Simulation summary

## rhombohedral ScLaSe2 (R3m), using the YScSe2 cell parameters
PBEsol results
remark: doubtful
intraband plasma energy for polarisation parallel to the basal plane: 2.899 eV
Drude plasma energy ħω_p along the c axis: 2.110 eV